Crystal, Symmetry, Functional, Result
AgBiO3, R-3, r²SCAN, C11 177 GPa; C12 113 GPa; C13 66.8 GPa; C33 79.7 GPa; C44 1.6 GPa; C14 3.2 GPa
La4ZrP5, "I4, no. 79", r²SCAN+rVV10, C16 -22.2 GPa
NiMnSe4, P2/m, r²SCAN+rVV10, C11 40.9 GPa; C12 28.1 GPa; C13 30.3 GPa; C22 139 GPa; C23 37.6 GPa; C33 127 GPa
CsFe2S3, Cmcm, r²SCAN+rVV10, C44 10.8 GPa; C55 24.6 GPa; C66 10.4 GPa
Hf3Co2Au3, "P-62m, no. 189", r²SCAN, C11 274 GPa; C12 112 GPa; C13 112 GPa; C33 234 GPa; C44 68.4 GPa
LaY3Cr4O12, "Pm, no. 6", r²SCAN+U, C44 116 GPa; C55 118 GPa; C66 92.9 GPa; C15 6.8 GPa; C25 -2.3 GPa; C35 1.1 GPa
Ca3CoRhO6, "P-1, no. 2", r²SCAN+U, C45 11.2 GPa; C46 10.5 GPa; C56 12.1 GPa
CaRuPdSi2, "I-4m2, no. 119", r²SCAN, C11 237 GPa; C12 101 GPa; C13 72.2 GPa; C33 194 GPa; C44 75.7 GPa; C66 116 GPa
Y2Ir3Si5, Ibam, r²SCAN, C11 290 GPa; C12 142 GPa; C13 117 GPa; C22 283 GPa; C23 129 GPa; C33 246 GPa
BaBS3, "P1, no. 1", r²SCAN+rVV10, C11 50.0 GPa; C12 27.3 GPa; C13 20.5 GPa; C22 56.6 GPa; C23 13.9 GPa; C33 18.5 GPa
C18H15Cl6NO5, "P1, no. 1", r²SCAN+rVV10, C11 21.0 GPa; C12 10.4 GPa; C13 10.4 GPa; C22 17.0 GPa; C23 6.0 GPa; C33 25.9 GPa
Bi, "Cmmm, no. 65", r²SCAN+rVV10, C44 5.2 GPa; C55 9.7 GPa; C66 60.0 GPa